Within r2SCAN with HSE06 band edges, W vacancy in Zr2WO4(PO4)2 (Pbcn) is found to have a transition level above valence band (-3/-4) of 4.24 eV and a transition level below conduction band (-3/-4) of 1.04 eV. Within PBE0, the F–H complex (F_O–H_i) in rutile GeO2 (P42/mnm) (remark: at or just beyond a band edge in HSE06) is found to have a transition level above valence band (+2/0) of 4.22 eV and a transition level below conduction band (+2/0) of 0.24 eV. A Ba-site vacancy (v_Ba) in BaV8O21 (P-1) was studied in r2SCAN with HSE06 band edges (remark: further charges may be stable), where its transition level above valence band (+2/-2) equals 1.26 eV and its transition level below conduction band (+2/-2) equals 1.16 eV. C on the P site (CP) in orthorhombic SiP (Cmc21) (site 4a at 0 0.11 0.35) was studied in r2SCAN+rVV10 with HSE06 band edges, where its transition level above valence band (0/-1) equals 0.91 eV and its transition level below conduction band (0/-1) equals 0.97 eV. Within DD-RSH-CAM, a S antisite on the In site (SIn) in In2Se2S (I41md) (remark: From another starting structure this defect rearranged the whole cell, so a lower form exists, its energies are upper limits, and its levels may be wrong) is found to have a transition level above valence band (0/-1) of 1.46 eV and a transition level below conduction band (0/-1) of 1.63 eV. Within r2SCAN with HSE06 band edges, a Be antisite on the Si site (BeSi) in wurtzite-derived BeSiN2 is found to have a transition level above valence band (-1/-2) of 2.19 eV and a transition level below conduction band (-1/-2) of 4.31 eV. Within DFT-HSE06, Au on the Ga site (AuGa) in β-Ga2O3 (site 4i at 0.34 0 0.19) is found to have a transition level above valence band (+2/+1) of 1.31 eV, a transition level below conduction band (+2/+1) of 2.89 eV, a transition level above valence band (+1/0) of 2.01 eV, a transition level below conduction band (+1/0) of 2.20 eV, a transition level above valence band (0/-1) of 3.20 eV and a transition level below conduction band (0/-1) of 1.01 eV. Within DFT-HSE06, Ce on the Mg site (CeMg) in MgMoO4·H2O (P-1) is found to have a transition level above valence band (+2/+1) of 2.00 eV, a transition level below conduction band (+2/+1) of 3.69 eV, a transition level above valence band (+1/0) of 4.83 eV, a transition level below conduction band (+1/0) of 0.86 eV, a transition level above valence band (0/-1) of 4.92 eV and a transition level below conduction band (0/-1) of 0.77 eV. F at an interstitial site (F_i) in amorphous Hf18.18Si18.18O45.45N18.18 (mean over sites) was studied in DFT-HSE06 (remark: this method failed its lab check in oxides; a learned potential made the glass; the carrier often lies away from the defect), where its transition level above valence band (0/-1) equals 0.87 eV and its transition level below conduction band (0/-1) equals 3.52 eV. A native Zr interstitial (Zr_i) in La4Zr3O12 (P1) was studied in DD-RSH-CAM, where its transition level above valence band (+1/0) equals 5.51 eV, its transition level below conduction band (+1/0) equals 1.06 eV, its transition level above valence band (0/-1) equals 5.68 eV, its transition level below conduction band (0/-1) equals 0.89 eV, its transition level above valence band (-1/-2) equals 5.71 eV and its transition level below conduction band (-1/-2) equals 0.85 eV. A native Zn interstitial (Zn_i) in SrZnO2 (Pnma) was studied in r2SCAN with HSE06 band edges, where its transition level above valence band (+2/0) equals 2.96 eV and its transition level below conduction band (+2/0) equals 0.88 eV. Within r2SCAN with HSE06 band edges, a vanadium antisite on the Zn site in BaZn3V2O8(OH)2 (R-3m) (remark: By its imaginary polar vibration the perfect crystal would distort at 0 K, and these numbers are for the undistorted form) is found to have a transition level above valence band (0/-1) of 4.03 eV and a transition level below conduction band (0/-1) of 0.63 eV. A Se-site vacancy (VSe) in CuBeGaSe3 (Cm) (site 2a at 0.49 0 0.73) was studied in DFT-HSE06, where its transition level above valence band (0/-1) equals 1.39 eV, its transition level below conduction band (0/-1) equals 0.41 eV, its transition level above valence band (-1/-2) equals 1.69 eV and its transition level below conduction band (-1/-2) equals 0.10 eV. Within DFT-r2SCAN, the Li–N complex (LiZn–NO) in ZnO (remark: the host may rearrange around Li_Zn–N_O(+2)) is found to have a transition level above valence band (+2/-1) of 0.14 eV. Within r2SCAN with HSE06 band edges, F on Se's site in Cu2Ga2Se3S (C2) (site 2a at 0 0.74 0) is found to have a transition level above valence band (+1/-1) of 1.10 eV and a transition level below conduction band (+1/-1) of 0.44 eV. Within r2SCAN with HSE06 band edges, a Se-site vacancy (VSe) in Ag2CdSiSe2S2 (C2) is found to have a transition level above valence band (+2/0) of 0.60 eV and a transition level below conduction band (+2/0) of 1.11 eV.